Calculated properties

| crystal | symmetry | functional | remark | result |
|---|---|---|---|---|
| B2 MnNi | - | MEAM (force field) | - | cell volume V (2 atoms) 23.36 Å³ |
| Cu3Sr2 | #63 | r²SCAN | - | cell volume V 493.8 Å³; number of formula units Z 4 |
| beta-manganese(II) pyrovanadate | #12 | MACE-MPA-0 (machine-learned potential) | - | cell volume V 297.2 Å³; number of atoms in the cell 22; volume per atom 13.51 Å³ |
| collapsed tetragonal As2Fe2La | - | AM05 | - | cell volume V 167.9 Å³; number of formula units Z 2 |
| GaSb (gallium(III) antimonide) | - | GGA-PBEsol | - | cell volume V 228.2 Å³; number of formula units Z 4 |
| Ba2SeSr2Te7Ti2 | #1 | r²SCAN | - | cell volume V 514.1 Å³; number of atoms in the cell 14; volume per atom 36.72 Å³ |
| CoLa2O10Ti3 | #119 | r²SCAN+U | - | cell volume V 397.4 Å³; number of atoms in the cell 32 |
| Mo2Se12Ti3W | #189 | r²SCAN+rVV10 | - | cell volume V (Z = 1) 385.6 Å³; volume per atom 21.42 Å³ |
| AgAsS | #62 | r²SCAN+rVV10 | - | cell volume V (12 atoms) 275.5 Å³ |
| Au5K | #191 | r²SCAN+rVV10 | - | cell volume V 125.8 Å³; number of formula units Z 1 |
| CrZn12 | #204 | PET-OMat-S (machine-learned potential) | not the ground state | cell volume V 403.1 Å³; number of atoms in the cell 26 |
| ordered Hf0.5Zr0.5Se2 | #115 | SevenNet-0 (machine-learned potential) | - | cell volume V 142.0 Å³; number of atoms in the cell 6 |